[r2SCAN] Sc₃Hf₄TiN₈ (space group R3̄m, #166): real permittivity ε′ at 633 nm = -7.2, optical dielectric constant (imaginary part, 633 nm) = 1.7
[r2SCAN] La₅RuPb₃ (space group P6₃/mcm, #193): real permittivity ε′ at 633 nm = 4.4, optical dielectric constant (imaginary part, 633 nm) = 19
[r2SCAN] MnCo₃ (space group I4/mmm, #139): real permittivity ε′ at 633 nm = -5.7, optical dielectric constant (imaginary part, 633 nm) = 20
[r2SCAN] Sr₂Au₃Ga₆ (space group P6̄2m, #189): real permittivity ε′ at 633 nm = -7.7, optical dielectric constant (imaginary part, 633 nm) = 18
[r2SCAN] SrCu₅As₃ (space group Cmcm, #63): real permittivity ε′ at 633 nm = 6.2, optical dielectric constant (imaginary part, 633 nm) = 10
[r2SCAN] TaRh5Al4 (space group P4/mmm): real permittivity ε′ at 633 nm = -2.4, optical dielectric constant (imaginary part, 633 nm) = 17
[r2SCAN] W3Al2Si4 (space group C2): real permittivity ε′ at 633 nm = 20, optical dielectric constant (imaginary part, 633 nm) = 14
[r2SCAN] Ba4Au3In (space group Pmm2): real permittivity ε′ at 633 nm = -4.5, optical dielectric constant (imaginary part, 633 nm) = 8.1
[r2SCAN] Sc₆Te₃SeS₂ (space group C2/m, #12): real permittivity ε′ at 633 nm = -0.17, optical dielectric constant (imaginary part, 633 nm) = 13
[r2SCAN] Zr₂InSb₃ (space group P4̄m2, #115): real permittivity ε′ at 633 nm = 12, optical dielectric constant (imaginary part, 633 nm) = 14
[r2SCAN] Y6PdAu5 (space group Cmmm): real permittivity ε′ at 633 nm = -3.5, optical dielectric constant (imaginary part, 633 nm) = 4.8
[r2SCAN] NbV₃C₂P₂ (space group P3m1, #156): real permittivity ε′ at 633 nm = 1.4, optical dielectric constant (imaginary part, 633 nm) = 19